Simulation summary

rev-vdW-DF2 predicts that Pb3TeO6 (P21/m, #11) has a conventional cell volume of 364.6 Å³, a number of atoms in the cell of 20 and a volume per atom of 18.23 Å³.
r2SCAN+U+rVV10 gives RbMnWBr6 (Pmma, #51) a unit cell volume of 625.9 Å³ and a number of atoms in the cell of 18.
DFT-r2SCAN predicts that Fe2PtAu (P4/mmm, #123) has a unit-cell volume (Z = 1) of 57.80 Å³.
DFT-r2SCAN gives Nb2InSb3 (P-4m2, #115) a unit cell volume (6 atoms) of 131.4 Å³ and a volume per atom of 21.90 Å³.
r2SCAN+U+rVV10 predicts that Cs3CuBr5 (I422) has a cell volume V of 1359 Å³ and a number of formula units Z of 4.
HSE06+D3 gives Bi4Ga2S9 (P-3c1) a cell volume V (30 atoms) of 694.5 Å³.
DFT-HSE06 predicts that ordered Ga0.6Al0.4As0.8Sb0.2 (R3m, #160) has a conventional cell volume (hexagonal axes) of 722.6 Å³ and a number of atoms in the cell of 30.
optB86b-vdW predicts that La4Ir2Se (R-3m, #166) has a conventional cell volume (hexagonal axes, Z = 3) of 621.8 Å³.
DFT-PBEsol gives α-Sn (Fd-3m) a volume of the unit cell (8 atoms) of 279.2 Å³.
PET-OMat-S (machine-learned potential) gives NiCu4Ag2In2 (C2/m, #12) a cell volume (Z = 2) of 272.5 Å³ and a volume per atom of 15.14 Å³.
AM05 gives Rb3K2AgO2Te (P-4m2, #115) a volume of the conventional unit cell (9 atoms) of 294.6 Å³.
DFT-r2SCAN gives WON (P21/m, #11) a unit-cell volume (Z = 2) of 61.56 Å³.
MS1 gives CaZnGe (F-43m, #216) a volume of the conventional unit cell (12 atoms) of 266.2 Å³.
optB88-vdW predicts that Ba4H4At3Cl (I4mm) has a unit cell volume of 711.3 Å³, a number of formula units Z of 2 and a volume per atom of 29.64 Å³.
r2SCAN+rVV10 gives Rb3TlO3 (C2/m, #12) a cell volume (Z = 4) of 619.1 Å³.
PET-MAD-S 1.6 (machine-learned potential) gives Rh3Pb (Fmmm, #69) a volume of the unit cell (Z = 4) of 252.0 Å³ and a volume per atom of 15.75 Å³.
DFT-PBE predicts that Ti2Ni3Al (P-3m1, #164) has a unit cell volume (6 atoms) of 79.14 Å³.
MACE-MPA-0 (machine-learned potential) gives Ag4Sn (R-3m, #166) a cell volume (hexagonal axes) of 298.8 Å³, a number of formula units Z of 3 and a volume per atom of 19.92 Å³.
PET-OMat-S (machine-learned potential) predicts that Ag5CuSn2 (Pmm2, #25) has a cell volume (Z = 1) of 149.6 Å³.
DFT-HSE06 predicts that WAlS4 (Cmmm, #65) has a volume of the conventional unit cell (Z = 2) of 227.2 Å³ and a volume per atom of 18.93 Å³.
DFT-r2SCAN predicts that V4Mo3 (R-3m, #166) has a unit-cell volume (hexagonal axes) of 297.2 Å³, a number of formula units Z of 3 and a volume per atom of 14.15 Å³.
r2SCAN+rVV10 predicts that Ge3Br5F (Cm) has a cell volume (36 atoms) of 1097 Å³.
HSE12 gives Ba2LaBiO6 (C2/m, #12) a unit cell volume of 335.2 Å³ and a number of atoms in the cell of 20.
PBE+D3(BJ) gives InBAsN (R3m, #160) a volume of the unit cell (hexagonal axes) of 179.1 Å³ and a number of formula units Z of 3.